Computed values

[r²SCAN] BaAu2Sn2 in P4/nmm: cell volume (10 atoms) = 263.2 Å³
[r2SCAN+U] K3Li2Ti2F11 in Pmma: volume of the unit cell (Z = 4) = 918.7 Å³
[PET-OMat-S (machine-learned potential)] cobalt monoaluminide (CoAl) in R-3m: unit cell volume (hexagonal axes) = 74.17 Å³, number of atoms in the cell = 6
[r2SCAN+rVV10] BaThAl in R-3m: unit cell volume (hexagonal axes, Z = 6) = 687.4 Å³
[LDA] Sr2FeH6 in Fm-3m: volume of the conventional unit cell = 383.7 Å³, number of atoms in the cell = 36, volume per atom = 10.66 Å³
[GGA-PBEsol] Rb3La2P3 in R-3m: unit cell volume (hexagonal axes, Z = 3) = 1043 Å³, volume per atom = 43.46 Å³
[r²SCAN] Cu3Zn2O5 in I4/mmm: unit-cell volume = 199.0 Å³, number of atoms in the cell = 20
[r2SCAN+U] Sr3CrTa2O9 in P-3m1: cell volume = 188.6 Å³, number of atoms in the cell = 15
[r²SCAN] LaTa2O5N in P21: unit cell volume (36 atoms) = 472.0 Å³
[r²SCAN] rocksalt strontium monoselenide: volume of the conventional unit cell (8 atoms) = 247.6 Å³
[r²SCAN] InAlTe3 in Cc: volume of the conventional unit cell (20 atoms) = 701.2 Å³
[GGA-PBE] caesium chromium triiodide (CsCrI3) in C2/c: cell volume = 846.6 Å³, number of formula units Z = 4
[HSE06] NaBa3CaB3N6 in R-3m: cell volume (hexagonal axes, Z = 3) = 702.7 Å³, volume per atom = 16.73 Å³
[SevenNet-0 (machine-learned potential)] LiHTe in Pmc21: unit-cell volume (Z = 4) = 261.5 Å³, volume per atom = 21.79 Å³
[r²SCAN] Ba3Fe2O6 in I4/mmm: conventional cell volume = 341.9 Å³, number of atoms in the cell = 22
[PET-OMat-S (machine-learned potential)] Tm2PdPtP2 in P-4m2: unit cell volume = 120.4 Å³, number of atoms in the cell = 6, volume per atom = 20.07 Å³
[PBE+D3(BJ)] ordered W0.5Mo0.5Te2 in Pm: cell volume V = 293.8 Å³, number of atoms in the cell = 12
[r²SCAN] Zr3SnO8 in P-43m: cell volume = 135.1 Å³, number of formula units Z = 1
[EAM (force field)] FePt2Ni in P4/mmm: cell volume = 50.90 Å³, number of atoms in the cell = 4, volume per atom = 12.72 Å³
[r2SCAN+U] Ba2La2MnW2O12 in R-3m: unit cell volume (hexagonal axes) = 776.3 Å³, number of formula units Z = 3, volume per atom = 13.62 Å³
[GGA-PBEsol] CdZn2S2Se in C222: volume of the unit cell = 236.5 Å³, number of atoms in the cell = 12
[r²SCAN] PaTi2O2 in Cmmm: volume of the unit cell = 132.4 Å³, number of atoms in the cell = 10
[r2SCAN+U] ZnV7O17 in P-1: conventional cell volume (Z = 2) = 710.5 Å³
[SevenNet-l3i5 (machine-learned potential)] Pb2SnHg2S5 in R3m: volume of the conventional unit cell (hexagonal axes) = 734.0 Å³, number of formula units Z = 3